First-principles data

Compound & Space group & Functional & Remark & Result \\
\hline
tetragonal La$_2$NaKO$_4$ & I$\bar{4}$m2, #119 & r²SCAN & - & unit cell volume (16 atoms) 276.3 Å³ \\
cubic InPdCoSc & F$\bar{4}$3m, #216 & MACE-MPA-0 (machine-learned potential) & - & unit cell volume 261.6 Å³; number of atoms in the cell 16 \\
tetragonal ZnMgO$_2$ & P$\bar{4}$m2, #115 & DFT-LDA & - & unit cell volume (4 atoms) 46.14 Å³; volume per atom 11.53 Å³ \\
trigonal AlGa$_2$PSb$_2$ & P3m1, #156 & PET-OMat-S (machine-learned potential) & - & unit cell volume 162.2 Å³; number of formula units Z 1 \\
CsScGeBr6 & P312 & GGA-PBEsol & - & unit cell volume 341.4 Å³; number of atoms in the cell 9 \\
tetragonal Ta$_2$RhIrBa$_2$F$_2$ & P$\bar{4}$m2, #115 & r²SCAN & - & unit cell volume 201.8 Å³; number of formula units Z 1 \\
trigonal In$_2$AsSb & P3m1, #156 & r2SCAN+D4 & - & unit cell volume (4 atoms) 125.9 Å³ \\
orthorhombic GaLaBa$_2$Te$_3$Se$_2$ & Ima2, #46 & r²SCAN & - & unit cell volume 1191 Å³; number of formula units Z 4 \\
L12 Pt3In & Pm-3m & SevenNet-l3i5 (machine-learned potential) & - & unit cell volume (Z = 1) 66.63 Å³; volume per atom 16.66 Å³ \\
cubic Cu$_7$V & Fm$\bar{3}$m, #225 & GGA-PBEsol & - & unit cell volume (Z = 4) 377.5 Å³; volume per atom 11.80 Å³ \\
tetragonal Ir$_3$OsBa$_2$B$_4$ & P$\bar{4}$m2, #115 & r²SCAN & - & unit cell volume 179.3 Å³; number of formula units Z 1 \\
MgAlAsSe & R3m & r²SCAN & - & unit cell volume (hexagonal axes, Z = 3) 293.6 Å³ \\
orthorhombic Ba$_3$As$_2$ & Pnma, #62 & r2SCAN+rVV10 & - & unit cell volume 740.2 Å³; number of atoms in the cell 20 \\
Ba2CdAs2 & Cmc21 & HSE06+D3 & - & unit cell volume (20 atoms) 615.8 Å³ \\
orthorhombic CuW$_9$ & Cmmm, #65 & GAM & - & unit cell volume (20 atoms) 312.4 Å³ \\
tetragonal PdHfHg & P4/nmm, #129 & GGA-PBEsol & - & unit cell volume 112.2 Å³; number of formula units Z 2 \\
EuRh$_{2}$P$_{2}$ & I4/mmm & r²SCAN & - & unit cell volume (Z = 2) 175.9 Å³; volume per atom 17.59 Å³ \\
orthorhombic Al$_3$P$_2$As & C222, #21 & r²SCAN & - & unit cell volume (Z = 4) 511.1 Å³ \\
monoclinic BiRbGeS$_4$ & P2$_1$/c, #14 & GGA-PBEsol & - & unit cell volume 751.5 Å³; number of atoms in the cell 28 \\
tetragonal InGaLa$_2$O$_6$ & P4/mmm, #123 & GGA-PBE & - & unit cell volume (10 atoms) 134.6 Å³; volume per atom 13.46 Å³ \\
monoclinic Y$_2$Co$_2$CIn$_2$ & C2/m, #12 & r²SCAN & - & unit cell volume 261.5 Å³; number of atoms in the cell 14 \\
orthorhombic Ti$_2$GeSi$_3$ & Pmma, #51 & r²SCAN & - & unit cell volume (12 atoms) 176.0 Å³ \\
La2Cu15Zn2 & R-3m & r²SCAN & - & unit cell volume (hexagonal axes, 57 atoms) 811.7 Å³; volume per atom 14.24 Å³ \\
Al2Co5Ni & I4/mmm & HSE & doubtful & unit cell volume (Z = 2) 189.4 Å³; volume per atom 11.84 Å³ \\